DFT results

Crystal; Symmetry; Functional; Energy separation between the two highest valence bands [eV]
CsHBrCl; Ima2, No. 46; r2SCAN+rVV10; 0.09
SiP; R3m; r2SCAN+rVV10; 1.35